Simulation summary

1. zavaritskite (BiOF), F 1s level, reference: LiF, in space group 225: r2SCAN XPS binding energy shift -0.33 eV, initial-state contribution to the core-level shift 1.84 eV, screening contribution to the core-level shift -2.17 eV
2. La3Cu3Sb4 (space group I-43d, cubic), La 3d level, reference: fcc lanthanum, in space group 225: r2SCAN XPS binding energy shift 0.42 eV, initial-state contribution to the core-level shift -0.35 eV, screening contribution to the core-level shift 0.77 eV
3. VF4 (space group P2_1/c, monoclinic), F 1s level, reference: LiF, in space group 225: r2SCAN XPS binding energy shift 1.79 eV, initial-state contribution to the core-level shift 3.51 eV, screening contribution to the core-level shift -1.72 eV
4. pyrochlore Lu2Ti2O7 (space group Fd-3m, cubic), Lu 4d level, reference: lutetium, in space group 194: r2SCAN XPS binding energy shift -0.95 eV, initial-state contribution to the core-level shift -2.88 eV, screening contribution to the core-level shift 1.93 eV